* CuPd2PtO6 (Cmmm): r2SCAN volume 11.0 A^3/atom
* C1 N3 Zr4 (R-3m), at 3 GPa: vdW-DF3-opt1 DOS within ~0.2 eV of EF 0.301 states/eV per atom
* Hf2Ga3 on GaN(0001): r2SCAN with HSE06 band edges (remark: this method failed its lab check) barrier height ΦBn -0.12 eV, barrier height ΦBp 3.27 eV
* Ca1 Ge2 Ir2(001) surface (I4/mmm), top layer a half-occupied layer of Ca, then Ge: r2SCAN γ_surf 1.03 J m-2
* RbKCd2P2 (P-3m1): r2SCAN+rVV10 shifted to the HSE06 gap computed blueshift of the absorption onset from the bandgap 0.02 eV, direct-transition absorption onset at α = 10 × 10⁴ cm⁻¹ 1.83 eV, direct absorption coefficient at 589 nm 13 per μm, ideal solar cell efficiency for a 0.5 μm thick absorber with direct absorption only 31.1 %
* Li1 N8 Nd1 P4 (Pnma): r2SCAN second-order elastic constant C44 98.9 GPa, second-order elastic constant C55 118 GPa, second-order elastic constant C66 80.2 GPa
* Ag2 Mg1 S4 Si1 (I-4), point defect Mg_Ag, site 2a at 0 0 0: r2SCAN with HSE06 band edges donor level (1+/0) above Ev 2.87 eV, donor level (1+/0) below Ec 0.06 eV
* Ru5 Ti1 V4 (P4/mmm): r2SCAN shear modulus G 102 GPa, elastic modulus 269 GPa, Poisson's ratio ν 0.32, mass per unit volume 9.22 g/cm3, B 243 GPa, universal anisotropic index 0.01
* Ir5 Nb4 W1 (P4/mmm): r2SCAN unscreened Drude plasma energy 7.29 eV, lowest bare plasma energy over all polarisations 6.32 eV, energy of the lowest plasmon mode 13.61 eV, solar absorptivity of the opaque material 36 %, luminous transmittance T_lum for a 10 nm thin film 13 %, width of the hyperbolic region 0.00 eV
* Ag2 Cl8 K1 Np1 (P-1): r2SCAN+U net magnetization 0.00 μB per atom
* CrPtB (Cmcm): r2SCAN with spin–orbit coupling B orbital moment for magnetization along the b axis 0.001 Bohr magnetons, mL(B) with spins along the a direction 0.002 Bohr magnetons
* Ba2Pt2Al (R-3m): r2SCAN+rVV10 distance between the nearest platinum and aluminum atoms 2.59 Å, distance between the nearest barium and platinum atoms 3.23 Å
* Br6 Cd1 In4 (P4/mnc): r2SCAN+rVV10 E_above_hull 4 meV/atom, E_coh per atom 2.71 eV per atom, mass per unit volume 5.24 g/cm3
* Ge4 In2 Rh4 Sr1 (I-42m): r2SCAN formation energy -0.62 eV per atom
* ScMn2Al5 (I4/mmm): r2SCAN shear modulus G 83 GPa, elastic modulus 188 GPa
* CoIn2GeO6 (R3): r2SCAN+U me* (∥ ab) 0.24 m_e, electron effective mass along [001] 0.26 m_e
* As2 Lu3 Se1 (P-3m1): r2SCAN EF-referenced center of mass of the occupied As 4p partial DOS -3.59 eV, electron occupation of the 4p subshell per selenium atom 4.6, EF-referenced center of mass of the occupied Se 4p partial DOS -5.22 eV
* H1 Hg1 N1 O4 (P21/c): r2SCAN+rVV10 computed direct band gap with SOC 2.34 eV
* Bi1 Sc1 Te3 (C2/c), temperature: 600, bands: hse06, carriers: holes, doping: 19: strained cells' stresses (r2SCAN+D4) longitudinal modulus used as AMSET input 50 GPa
* At4 Ge1 O12 (P-1), point defect Ni_At, site 2i at 0.01 0.72 0.33: r2SCAN with HSE06 band edges donor level (1+/0) above Ev 0.80 eV, donor level (1+/0) below Ec 2.50 eV, transition level (0/2-) above Ev 1.45 eV, transition level (0/2-) below Ec 1.85 eV, triple acceptor level (2-/3-) above Ev 1.93 eV, triple acceptor level (2-/3-) below Ec 1.38 eV
* Ir1 Zn1 Zr1(130) surface (Cmcm): r2SCAN vacuum work function 3.90 eV
* perovskite GdScO3(001)/tetragonal BaTiO3(110) interface: r2SCAN+rVV10 work of separation W_sep 2.88 J m-2, minimum distance across the interface d_min 1.96 Å, dipole potential step across the interface 0.222 eV
* hexagonal AuSn(10-11)/monoclinic CuNbO3(110) interface: r2SCAN+rVV10 minimum distance across the interface d_min 2.24 Å
* Al5 Ba2 Ca3 Sn1 (P-6m2): r2SCAN ε1 at 633 nm 0.06, optical dielectric constant (imaginary part, 633 nm) 18
* Cd1 Fe1 O8 Pa2 (I-4): HSE06 computed minimum direct energy gap 1.80 eV, computed band gap in the presence of spin-orbit coupling 1.64 eV
* BaLaAuTeS2 (Cmcm): r2SCAN+rVV10 average Ba Bader charge 1.47 e, average La Bader charge 1.85 e, average Au Bader charge -0.27 e, average Te Bader charge -0.77 e, average S Bader charge -1.14 e
* BiInS3 (Pnma), N on S's site, site 4c at 0.31 0.25 0.71, in the growth that favours it most: r2SCAN+rVV10 with HSE06 band edges formation energy at the VBM for charge state +3 -0.07 eV, formation energy at the VBM for charge state +2 1.15 eV, formation energy at the VBM for charge state +1 2.07 eV, formation energy at the VBM for charge state 0 3.09 eV, formation energy at the VBM for charge state -1 3.88 eV
* Fe1 Hf1 Ir4 Zn2 (P4/mmm): r2SCAN small-sphere absorption in water over the 400–700 nm range 9.2 μm²/μm³, small-sphere absorption in water over the 700–1350 nm range 3.1 μm²/μm³
* Sr21In8Pb7 (Fm-3m): r2SCAN average Sr Bader charge 1.29 e, average In Bader charge -1.33 e, average Pb Bader charge -2.36 e
* Nb1 Pt3 S8 (P-3m1), on the lattice of NbSn3S8: r2SCAN+rVV10 lowest optical phonon frequency at Γ (imaginary shown as negative) -81.02 cm^-1
* F-43m ZnS(110) on Fd-3m Si(110): r2SCAN+rVV10 work of separation W_sep 2.09 J m-2, minimum distance across the interface d_min 2.25 Å, dipole potential step across the interface -0.344 eV
* Ca2 Ni3 Zn2 (C2/m): r2SCAN unscreened Drude plasma energy 3.88 eV, lowest bare plasma energy over all polarisations 3.27 eV, energy of the lowest plasmon mode 11.78 eV, plasmonic quality factor −ε1/ε2 at 633 nm 0.30, solar absorptivity of the opaque material 39 %, luminous transmittance T_lum for a 10 nm thin film 25 %